Calculated properties

Compound	Symmetry	Case	Functional	Remark	Magnetic moment per atom [μ_B/atom]
V2Mn3Al	P4/mmm	-	PBEsol	-	0.28
cubic U(BH4)3	No. 226	-	r2SCAN	-	0.19
orthorhombic americium triiodide	No. 63	-	r2SCAN+rVV10	-	1.50
tetragonal MgHfZn2	No. 139	-	r2SCAN	-	0.00
rhombohedral Tb5YN4	No. 166	-	r2SCAN	4f moments left out; the magnetic order is undecided	0.00
trigonal SnReMoS6	No. 156	-	HSE06	-	0.10
orthorhombic Sr3Mn2Sn7	No. 65	-	r2SCAN	-	0.00
hexagonal CrAu3	No. 194	ferromagnetic alignment	WC	-	1.05
simple cubic Bi	Pm-3m	-	r2SCAN+rVV10	-	0.00
trigonal LiScPuCl6	No. 163	-	r2SCAN+rVV10	-	0.67
trigonal Sn3GeO8	No. 154	-	r2SCAN	-	0.00
monoclinic BiScIrO6	No. 3	-	r2SCAN+rVV10	-	0.00
triclinic CuNi2Ge4O12	No. 2	-	r2SCAN+U	-	0.00
trigonal Sr3Ga3Ge2TaO14	No. 150	-	r2SCAN	-	0.00
rhombohedral Sc3HfCo8	No. 160	-	r2SCAN	-	0.68
triclinic Ag3ClF3	No. 2	-	r2SCAN	-	0.00
ZrSb12O20	I23	-	r2SCANh	-	0.00
monoclinic chromous chloride	No. 14	-	r2SCAN+rVV10	-	1.33
tetragonal MnRh4Ga5	No. 123	-	r2SCAN	-	0.28
tetragonal NbCo4Ti5	No. 123	at p = 9 GPa	HSE06	-	0.35
CaMg15Si8	F-43m	-	r2SCAN	-	0.00
YTc2	Pnma	-	r2SCAN	-	0.00
monoclinic Na2TlGdI6	No. 5	-	r2SCAN+rVV10	-	0.70
monoclinic Li3CaCuTe3	No. 11	-	r2SCAN+rVV10	-	0.00